Simulation summary

Al$_{4}$MnPd$_{3}$ (space group #123)
functional: DFT-r2SCAN
mean Bader effective charge Q$_{B}$ of Mn: -0.50 e
mean Bader effective charge Q$_{B}$ of Pd: -1.82 e
mean Bader effective charge Q$_{B}$ of Al: 1.49 e